Ga$_{2}$Y in P6/mmm, (11-20) slab
functional: DFT-r2SCAN
surface energy: 1.40 J/m2

CoGaY in Pnma, (001) slab, Y-terminated, with Ga beneath
functional: DFT-r2SCAN
work function: 2.95 eV

4H-CSi in P6$_{3}$mc, complex of a B-for-Si substitution and a S-for-C substitution
functional: DFT-HSE06
binding energy (positive if they attract) (B_Si(-1) + S_C(+2) → B_Si–S_C(+1)): 2.20 eV
binding energy (positive if they attract) (B_Si(-1) + S_C(+1) → B_Si–S_C(0)): 1.72 eV

AgGe$_{4}$La$_{2}$Pt$_{3}$ in P-4m2
functional: DFT-r2SCAN
formation energy: -0.91 eV/atom

CCrTiV in P4/nmm
functional: DFT-r2SCAN
calculated band gap: 0.00 eV

Hf3C2Sb in P63/mmc
functional: DFT-r2SCAN
bulk modulus: 174 GPa

AgO$_{7}$P$_{2}$Sc in C2
functional: DFT-r2SCAN
mean Bader basin volume (Ag): 18.3 Å³
mean Bader basin volume (Sc): 8.5 Å³
mean Bader basin volume (P): 2.8 Å³
mean Bader basin volume (O): 14.4 Å³

La$_{2}$Rh$_{2}$Zn in Immm
functional: DFT-r2SCAN
interband ε2 (3 eV): 19
interband ε2 (5 eV): 6.8

Y2MgCo2 in C2/c
functional: DFT-r2SCAN
log moment slope with log volume: 1.99
hydrostatic bulk modulus: 55.3 GPa

HgKLiS$_{2}$ in I-4m2
functional: r2SCAN shifted to the HSE06 gap
refractive index at long wavelengths: 2.27
electronic permittivity: 5.18
refractive index at 589 nm: 2.57
birefringence at long wavelengths: 0.010
birefringence at 589 nm: 0.039
onset of direct absorption at 1 per μm: 2.03 eV

PrMn7O12 in C2/m
functional: r2SCAN+U
interband ε2 (0.5 eV): 20
interband ε2 (0.75 eV): 15
interband ε2 (1 eV): 11
interband ε2 (1.25 eV): 6.3
interband ε2 (1.5 eV): 3.5
interband ε2 (2 eV): 1.8

DyThNi4 in Pmmm, orthorhombic
functional: DFT-r2SCAN
remark: 4f moments left out; the magnetic order is undecided
largest atomic moment: 0.26 μB
magnetisation: 0.00 T
size of the spin polarisation at Fermi level: 0.00 %
lead of parallel spins over the best other order: -2 meV per magnetic atom